Computed values

tetragonal SrHfO3 (I4/mcm, tetragonal) (-1.5% [110] uniaxial strain) was studied in GGA-PBEsol (remark: doubtful), where its hole effective mass (harmonic mean over directions) equals 0.771 m_e.
monoclinic SrTaO2N (Cc, monoclinic) was studied in r²SCAN, where its bulk modulus B equals 156 GPa.